Computed values

Task: estimate the r²SCAN result for o-zirconium(IV) nitride (at 600 K).
Answer: median speed of the phonons responsible for heat conduction along the easiest heat-flow direction 2.3 km/s and median heat-carrier lifetime in the most thermally conductive direction 1.3 ps